First-principles data

According to DFT (r2SCAN), tetragonal SrSnO<sub>3</sub> (space group I4/mcm) has a unit cell volume of 264.9 Å³ and a number of formula units Z of 4.

According to DFT (r2SCAN), Tl<sub>2</sub>TiF<sub>6</sub> (space group P-3m1) has a conventional cell volume of 145.1 Å³ and a number of formula units Z of 1.

At the PET-OMAD-S (machine-learned potential) level, In<sub>2</sub>B<sub>2</sub>As<sub>3</sub>Sb (space group Cm) shows a volume of the unit cell of 335.3 Å³, a number of atoms in the cell of 16 and a volume per atom of 20.96 Å³.

According to MACE-MPA-0+D3(BJ) (machine-learned potential), TiS<sub>3</sub> (space group P2<sub>1</sub>/m) (remark: doubtful) has a cell volume of 137.8 Å³, a number of formula units Z of 2 and a volume per atom of 17.23 Å³.